Calculated properties

- RuIrNiAl3 in P4mm: PET-OMAD-S (machine-learned potential) unit cell volume 76.61 Å³, number of formula units Z 1
- RhTa₅ in #12: PBEsol volume of the conventional unit cell 202.8 Å³, number of formula units Z 2
- GaRhYCa in #38: r2SCAN cell volume (8 atoms) 186.0 Å³
- Al₃La₂O₆N in #113: r2SCAN unit cell volume (24 atoms) 327.6 Å³
- Re₅Ta₄Hf in #123: r2SCAN unit cell volume 164.1 Å³, number of atoms in the cell 10
- CaNi2In2 in C2/m: PBEsol cell volume (10 atoms) 195.9 Å³
- TlGeS₃ in #162: r2SCAN+D3(BJ) cell volume 232.6 Å³, number of atoms in the cell 10
- gamma-GaSe in #160: r2SCAN+D3(BJ) unit cell volume (hexagonal axes, Z = 6) 294.4 Å³
- In₂HoTbO₆ in #26: r2SCAN unit cell volume 258.0 Å³, number of formula units Z 2
- ZrAl₂MgO₆ in #123: MACE-MPA-0+D3(BJ) (machine-learned potential) unit cell volume 95.31 Å³, number of formula units Z 1, volume per atom 9.531 Å³
- LuOs2Ge2 in I4/mmm: LDA unit cell volume (10 atoms) 167.4 Å³
- Cd(OH)Cl in P3m1: r2SCAN+rVV10 volume of the unit cell (4 atoms) 58.96 Å³
- Zn₈Hf₄La in #191: PBEsol volume of the unit cell (13 atoms) 226.8 Å³, volume per atom 17.45 Å³
- AgAu₃ in #187: PBEsol unit-cell volume 67.66 Å³, number of formula units Z 1, volume per atom 16.92 Å³
- InCsBr₄ in #85: r2SCAN+rVV10 conventional cell volume (12 atoms) 427.6 Å³
- GaMgF₅ in #2: r2SCAN unit-cell volume (14 atoms) 165.3 Å³